Q: What does r²SCAN+rVV10 with HSE06 band edges give for a substitutional Li impurity at the Sn site in SnPO3F (P2_1/c) (remark: further charges may be stable)?
A: The N_unpaired (q = 0) is 1 and the N_unpaired (q = -1) is 0.00.

Task: estimate the r²SCAN with HSE06 band edges result for La on Ca's site in CaCuP (P63/mmc).
Answer: N_unpaired (q = +1) 0.00 and N_unpaired (q = 0) 1

Q: What does r²SCAN with HSE06 band edges give for a missing S atom in Rb2Cu2TiS4 (P4_2/mcm) (remark: further charges may be stable)?
A: The N_unpaired (q = +1) is 1 and the N_unpaired (q = 0) is 0.00.

Q: What does r²SCAN with HSE06 band edges give for a missing O atom in TiSn9O20 (C2/m) (4i site at (0.06, 0, 0.25))?
A: The N_unpaired (q = +2) is 0.00, the N_unpaired (q = +1) is 1 and the N_unpaired (q = 0) is 0.00.

Task: estimate the r²SCAN with HSE06 band edges result for antisite Sr on the Sc sublattice in Sr2ScGaS5 (Cmc2_1) (remark: further charges may be stable).
Answer: N_unpaired (q = 0) 1 and N_unpaired (q = -1) 0.00

Task: estimate the r²SCAN+rVV10 with HSE06 band edges result for O on N's site in PtN2S2 (C2/m).
Answer: N_unpaired (q = +1) 0.00 and N_unpaired (q = 0) 1

Task: estimate the r²SCAN with HSE06 band edges result for the Li interstitial in scheelite-type RbIO4 (remark: further charges may be stable).
Answer: N_unpaired (q = +1) 0.00 and N_unpaired (q = 0) 1

Task: estimate the r²SCAN with HSE06 band edges result for F on O's site in La2O2Te (I4/mmm) (remark: further charges may be stable).
Answer: N_unpaired (q = +1) 0.00 and N_unpaired (q = 0) 1

Q: What does r²SCAN with HSE06 band edges give for a substitutional O impurity at the S site in KTaS5 (P2_1/c) (atomic position 4e: 0.2, 0.22, 0.81)?
A: The N_unpaired (q = +1) is 1, the N_unpaired (q = 0) is 0.00 and the N_unpaired (q = -2) is 0.00.

Q: What does r²SCAN+rVV10 with HSE06 band edges give for a substitutional Li impurity at the Sr site in SrSbS2F (P-1) (2i site at (0.23, 0.48, 0.11)) (remark: further charges may be stable)?
A: The N_unpaired (q = 0) is 1 and the N_unpaired (q = -1) is 0.00.

Q: What does r²SCAN with HSE06 band edges give for the Ta self-interstitial in AlTaO4 (I4_1md) (remark: further charges may be stable)?
A: The N_unpaired (q = +5) is 0.00, the N_unpaired (q = +4) is 1, the N_unpaired (q = +2) is 1, the N_unpaired (q = +1) is 0.00, the N_unpaired (q = 0) is 1 and the N_unpaired (q = -1) is 0.00.

Q: What does r²SCAN with HSE06 band edges give for the Ba self-interstitial in BaZnP2O7 (P-1) (remark: further charges may be stable)?
A: The N_unpaired (q = +2) is 0.00, the N_unpaired (q = +1) is 1 and the N_unpaired (q = 0) is 0.00.

Q: What does r²SCAN+rVV10 with HSE06 band edges give for P on N's site in C14H10N6S4Zn (P21212) (site 4c at 0.05 0.88 0.98)?
A: The N_unpaired (q = +2) is 0.00, the N_unpaired (q = +1) is 1 and the N_unpaired (q = 0) is 0.00.

Q: What does r²SCAN with HSE06 band edges give for a substitutional Zr impurity at the Bi site in BiSnSbO6 (P312)?
A: The N_unpaired (q = +1) is 0.00, the N_unpaired (q = 0) is 1 and the N_unpaired (q = -1) is 0.00.

Task: estimate the r²SCAN with HSE06 band edges result for antisite Ca on the Ge sublattice in orthorhombic CaGeO3 perovskite (remark: further charges may be stable).
Answer: N_unpaired (q = -1) 1 and N_unpaired (q = -2) 0.00

Q: What does r²SCAN+rVV10 with HSE06 band edges give for antisite Te on the Cd sublattice in CdZnTe2 (I-42d)?
A: The N_unpaired (q = +2) is 0.00, the N_unpaired (q = +1) is 1, the N_unpaired (q = 0) is 0.00, the N_unpaired (q = -1) is 1 and the N_unpaired (q = -2) is 0.00.